DFT results

At the DFT (r2SCAN) level, cubic LuUOs4 (space group F-43m, #216) shows a net magnetic moment μ of 0.00 μB per atom.

At the hybrid DFT (HSE06) level, NaCrS2 (space group P-3m1) (on the lattice of NaRhS2) shows a Hill shear modulus of 44.48 GPa, a Young's modulus (Voigt–Reuss–Hill average) of 110.2 GPa, a c11 of 145.4 GPa, a c12 of 42.14 GPa, a c13 of 34.34 GPa and a c33 of 123.8 GPa.

At the DFT (r2SCAN) level, orthorhombic Li3MnN2 (space group Cmcm, #63) shows an orbital-resolved DOS at E_F for Mn 3d (eV⁻¹ per Mn atom) of 0.83 and an orbital-resolved DOS at E_F for N 2p (eV⁻¹ per N atom) of 0.19.

According to r²SCAN+U, rhombohedral BaFeF6 (space group R-3m, #166) has a fluorine electric field gradient (V_zz) of 13.9 ×10²¹ V/m² and an asymmetry parameter η of the F EFG tensor of 0.24.

According to DFT (r2SCAN), monoclinic ScSbO4 (space group P21/c, #14) has a shear modulus of 103 GPa and a Young's modulus (Y) of 263 GPa.

According to DFT (r2SCAN), monoclinic Pd4AuB (space group C2/c, #15) has a shear modulus of 47.3 GPa, a Young's modulus (Y) of 130 GPa, a lateral contraction ratio ν of 0.37, a crystallographic density D_x of 12.3 g/cm^3, a bulk modulus of 170 GPa and an A^U of 0.17.

According to r²SCAN+rVV10, orthorhombic Na2SrZnSb2 (space group Pmc21, #26) has a bulk elastic modulus of 34 GPa.

According to DFT (r2SCAN), orthorhombic YFe5Al (space group Pnma, #62) has a 4d orbital population per Y atom (occupied states) of 2.4, an occupied Y 4d band center relative to the Fermi level of -2.36 eV, a 3d orbital population per Fe atom (occupied states) of 6.8, an occupied Fe 3d band center relative to the Fermi level of -2.40 eV, a 3p orbital population per Al atom (occupied states) of 2.6 and an occupied Al 3p band center relative to the Fermi level of -2.97 eV.

At the DFT (r2SCAN) level, LaTe on 4H-SiC(0001) shows an interfacial energy γ of 1.91 J/m2.

At the MACE-MPA-0 (machine-learned potential) level, CdSnO3 (space group P21/m) shows a Hill shear modulus of 27.62 GPa, a Young's modulus (Voigt–Reuss–Hill average) of 75.58 GPa, a Poisson's ratio ν_H in the Hill approximation of 0.368, an aggregate compressional wave velocity V_P of 4.726 km/s, a transverse sound velocity v_t of the polycrystalline aggregate of 2.158 km/s and a Debye temperature derived from elastic moduli of 289.6 K. When CdSnO3 (perovskite structure, Pnma) is measured, the longitudinal speed of sound is 6.33 km/s (polycrystal) and the transverse speed of sound is 3.38 km/s (polycrystal).

According to r²SCAN with HSE06 band edges, hydrogen in an interstitial position (H_i) in monoclinic Zn2Si2AsP3 (space group C2, #5) (in the growth that favours it most) has a ΔH_f (E_F = E_VBM + E_g/2) of 1.74 eV.

At the hybrid DFT (HSE06) level, a vacancy on the antimony sublattice (V_Sb) in monoclinic SbS2 (space group C2/m, #12) (site 4i at 0.12 0 0.41) shows a (-1/+1) level relative to the valence band maximum of 0.67 eV and a (-1/+1) level's depth below the conduction band minimum of 1.05 eV.

At the hybrid DFT (HSE06) level, a lithium atom occupying a zinc site (Li_Zn) in In0.1429Ga0.1429Zn0.1429O0.5714 glass (mean over sites) (remark: this method missed its lab check; a learned potential made the glass) shows a vertical defect level above E_v, charge state 0 to -1 of 2.36 eV and a vertical defect level below E_c, charge state 0 to -1 of 0.33 eV.

According to r²SCAN+rVV10, Al2O3-ZrO2-HfO2 glass (29.9 mol% Al2O3 and 20.8 mol% HfO2, balance ZrO2) (remark: a learned potential made the glass) has a mass density ρ_m of 5.41 g/cm^3.

At the hybrid DFT (HSE06) level, Te vacancy in HgCd2Te3 (space group Cmc21) (site 4a at 0 0.17 0.37) shows a (0/+2) level relative to the valence band maximum of 0.63 eV and a (0/+2) level's depth below the conduction band minimum of 0.43 eV.

According to DFT (r2SCAN), rhombohedral lanthana (La2O3) (space group R-3, #148) has an oxygen electric field gradient (V_zz) of 1.82 ×10²¹ V/m², an asymmetry parameter η of the O EFG tensor of 0.31, a size of the O NMR quadrupolar coupling C_Q of 1.13 MHz and a highest nuclear quadrupole resonance frequency of oxygen of 0.333 MHz.

At the PBE0 level, the lanthanum-gallium pair (La_Zr–Ga_Hf) in ordered Hf0.5Zr0.5O2 (space group Pc, #7) (an ordered alloy) shows a binding energy (energy cost of separating the pair) for Ga_Hf′ + La_Zr′ → (Ga_Hf-La_Zr)′′ of 0.07 eV.

According to DFT (r2SCAN), Lu4Rh7Ge6 (space group Im-3m) has a net magnetic moment μ of 0.00 μB per atom.

According to r²SCAN+rVV10, rhombohedral CsRb2YI6 (space group R3, #146) has an average Bader volume per Cs atom of 40.3 Å3, an average Bader volume per Rb atom of 30.7 Å3, an average Bader volume per Y atom of 16.0 Å3 and an average Bader volume per I atom of 58.3 Å3.

According to r²SCAN+U, rhombohedral YBiFe2O6 (space group R3, #146) has a spontaneous polarization of 77.9 μC/cm2, a barrier height for polarisation switching, upper bound of 35.8 meV atom⁻¹, an upper bound on the polar well depth of 35.8 meV atom⁻¹, an upper limit of the intrinsic coercive field of 9.5 MV/cm and an energy of the nonpolar reference structure relative to the polar phase of 35.8 meV atom⁻¹.

According to DFT (r2SCAN), tetragonal Y4GeAs2 (space group I-42d, #122) (remark: metallic, and in good metals electrons carry most of the heat) has a Pugh's ratio B/G of 2.04, a longitudinal elastic wave velocity (v_l) of 4.71 km/s, a transverse elastic wave velocity v_t of 2.56 km/s, a mean sound velocity v_m of 2.86 km/s, a Debye temperature of 295 K and a minimum lattice thermal conductivity κ_min of 0.66 W m-1 K-1.

At the r²SCAN+rVV10 level, triclinic Ga8Bi3Sb5 (space group P1, #1) shows a net magnetic moment μ of 0.00 μB per atom.

According to r²SCAN+U, brownmillerite Ca2MnAlO5 has an elastic tensor component C11 of 190 GPa, an elastic tensor component C12 of 119 GPa, an elastic tensor component C13 of 98.1 GPa, an elastic tensor component C22 of 222 GPa, an elastic tensor component C23 of 77.7 GPa and an elastic tensor component C33 of 244 GPa.

According to DFT (r2SCAN), monoclinic FeV2Te4 (space group C2/m, #12) has a Fe-site μ_spin magnitude (incl. SOC) of 3.30 μ_B, a V-site μ_spin magnitude (incl. SOC) of 2.17 μ_B and a total spin moment (SOC included) of 7.99 μB per formula unit.

According to DFT (r2SCAN), tetragonal aluminum niobate (AlNbO4) (space group I41md, #109) has an energy above the ground-state hull of 58 meV atom⁻¹, an E_coh of 6.60 eV per atom and a crystallographic density D_x of 4.93 g/cm^3.

According to r²SCAN+rVV10, triclinic AgOsOCl4 (space group P-1, #2) has a silver electric field gradient (V_zz) of -3.56 ×10²¹ V/m², an oxygen electric field gradient (V_zz) of 1.71 ×10²¹ V/m², an asymmetry parameter η of the O EFG tensor of 0.20, a size of the O NMR quadrupolar coupling C_Q of 1.06 MHz and a highest nuclear quadrupole resonance frequency of oxygen of 0.314 MHz.

At the r²SCAN+rVV10 level, Zr0.39Te0.61O2 glass (remark: a learned potential made the glass; this method failed its lab check; its conductivities tend to be low) shows a thermal conductivity (Allen-Feldman, 300 K) of 0.574 W m-1 K-1 and a thermal diffusivity a (T = 300 K) of 0.275 mm²/s.

At the r²SCAN+rVV10 level, a HfTe2(0001)/TlI(010) stack shows a shortest nearest-neighbour distance across the interface of 3.68 Å and an interfacial dipole of 0.07 eV.

According to DFT (r2SCAN), orthorhombic Ca4Al3Si (space group Pmm2, #25) has a plasma frequency of 3.17 eV, an rms electron group velocity at E_F of 3.96 ×10⁵ m/s, a resistivity–mean free path product (ρλ) of 21.5 ×10⁻¹⁶ Ω m², a smallest intraband plasma frequency of 2.05 eV, a maximum plasma energy ħω_p of 4.00 eV and a ρ_0λ along the best axis of 15.8 ×10⁻¹⁶ Ω m².

At the DFT (PBEsol) level, CdGeBr6 (space group R-3) (on the lattice of CdSiBr6) shows a lowest zone-centre optic mode frequency (negative when imaginary) of 43.72 cm⁻¹.

At the DFT (r2SCAN) level, tetragonal Ir4CuGa3 (space group I4/mmm, #139) shows a shear modulus of 102 GPa, a Young's modulus (Y) of 270 GPa, a lateral contraction ratio ν of 0.32, a crystallographic density D_x of 16 g/cm^3, a bulk modulus of 251 GPa and an A^U of 0.15.

At the r²SCAN+rVV10 level, SnBi (space group Fmmm) shows a 400–700 nm absorption cross section per volume of a sphere in water in the small-particle limit of 9.5 μm²/μm³ and a 700–1350 nm absorption cross section per volume of a sphere in water in the small-particle limit of 1.7 μm²/μm³.